DFT results

When ZrSeS (P-3m1) is measured, the band gap is 1.46 eV (single crystal, n-type, approximate).
Q: What does PBEsol-1/2 give for ZrSeS (P3m1) (using the r2SCAN-rVV10 relaxed structure)?
A: The theoretical band gap is 1.76 eV.

Q: What does r2SCAN give for GaAlTeO₆ (P4₂nm)?
A: The bulk modulus is 221 GPa.

Q: What does r2SCAN give for apatite-type Sr₅(AsO₄)₃F?
A: The bulk over shear modulus is 2.12, the longitudinal sound speed is 5.23 km/s, the transverse sound speed is 2.81 km/s, the mean sound speed is 3.14 km/s, the Debye temperature is 377 K and the minimum lattice thermal conductivity is 0.98 W/(m K).

Q: What does r2SCAN give for La₂(HPO₃)₃·2H₂O (P-1)?
A: The elastic constant (C44) is 28.5 GPa, the elastic constant (C55) is 23.4 GPa, the elastic constant (C66) is 18.7 GPa, the elastic constant (C14) is -4.3 GPa, the elastic constant (C15) is -11.9 GPa and the elastic constant (C16) is -2.0 GPa.

Task: estimate the r2SCAN result for Sc₂Ta₃C₄ (C2/m).
Answer: mean Bader basin volume (Sc) 10.6 Å³, mean Bader basin volume (Ta) 13.8 Å³ and mean Bader basin volume (C) 13.1 Å³

Q: What does r2SCAN give for SrMg₂Al₂N₄ (Cm)?
A: The hole mass (at 8° from the normal to the bc plane) is 0.98 m_e, the hole mass (at 8° from c) is 1.3 m_e and the hole mass (along b) is 1.9 m_e.

Task: estimate the HSE06 result for Ba₆Ti₅S₁₅F (C222₁).
Answer: sizes of the largest moments within atomic spheres (Ti) 0.39 μB

Q: What does r2SCAN+rVV10 with HSE06 band edges give for ThCu₂P₂ (0001)/hexagonal CdS (10-10)?
A: The valence offset (film less substrate) is 1.07 eV and the conduction offset (film less substrate) is -0.772 eV.

Q: What does r2SCAN+rVV10 give for Pt₂SnBi₃ (Pm)?
A: The mean Bader charge (Pt) is -0.96 e, the mean Bader charge (Sn) is 0.66 e and the mean Bader charge (Bi) is 0.42 e.

Task: estimate the r2SCAN+rVV10 result for CuZn (110) deposited on β-YF3-structured YF₃ (001).
Answer: spacing 2.32 Å

Task: estimate the r2SCAN result for La6CuAu (I4/mmm).
Answer: field gradient's asymmetry (Cu) 0.00

Task: estimate the r2SCAN+rVV10 result for Ba₆Bi₂AsN (P2₁/c).
Answer: field gradient Vzz (Bi) -10.2 ×10²¹ V/m², field gradient's asymmetry (Bi) 0.94, quadrupole coupling size (Bi) 104 MHz, highest NQR line (Bi) 16.1 MHz, field gradient Vzz (As) 2.18 ×10²¹ V/m² and field gradient's asymmetry (As) 0.50

Task: estimate the r2SCAN result for NbRh (P4/mmm).
Answer: root-mean-square Fermi velocity 6.72 10⁵ m/s, plasma frequency along a 7.62 eV, plasma frequency along b 7.62 eV and plasma frequency along c 7.81 eV

Q: What does r2SCAN+U give for BaLaNiO4 (I4mm)?
A: The magnetic moment is 0.14 μB/atom.

Task: estimate the r2SCAN result for Tl₄Cd₃F₁₀ (I4/mmm).
Answer: hole mass (in the ab plane) 2.0 m_e and hole mass (along c) 13 m_e

Task: estimate the r2SCAN result for TiV₂Al (P4/mmm).
Answer: nearest neighbours (Ti–Al) 2.66 Å and nearest neighbours (V–V) 2.66 Å

Q: What does r2SCAN give for V₆FeRh (Cmmm)?
A: The mean Bader basin volume (V) is 11.5 Å³, the mean Bader basin volume (Fe) is 14.9 Å³ and the mean Bader basin volume (Rh) is 19.6 Å³.

Q: What does r2SCAN+rVV10 give for P₁₅S₂ (P2₁/c)?
A: The barrier to sliding is 1.50 meV/Å².

Task: estimate the r2SCAN+D3(BJ) result for TiMoSe2Te2 (C2/m).
Answer: lattice constant a 27.40 Å, lattice constant b 3.484 Å, lattice constant c 6.122 Å, density 6.494 g/cm³, mean distance to the nearest neighbour 2.597 Å and β of the conventional cell 102.9 °

Q: What does r2SCAN give for L21 Mn₂VSi?
A: The magnetisation is 0.26 T and the spin polarisation at Fermi level is -100 %.

Q: What does LDA give for Hf₄N₃ (I4/mmm) (remark: doubtful: it includes the strain energy of another functional's geometry)?
A: The formation energy is -1.89 eV/atom.

Q: What does r2SCAN give for Ca₂NiPt₄Sb₃ (P-4m2)?
A: The states at the Fermi level per eV per atom of its element (Ca 3d) is 0.29, the states at the Fermi level per eV per atom of its element (Ni 3d) is 0.98, the states at the Fermi level per eV per atom of its element (Pt 5d) is 0.33, the states at the Fermi level per eV per atom of its element (Sb 5s) is 0.036 and the states at the Fermi level per eV per atom of its element (Sb 5p) is 0.40.

Q: What does PBEsol give for NbMoIr2Co4 (Amm2)?
A: The bulk modulus is 299 GPa.

Task: estimate the r2SCAN result for WMo3B4 (Imm2).
Answer: formation energy -0.49 eV/atom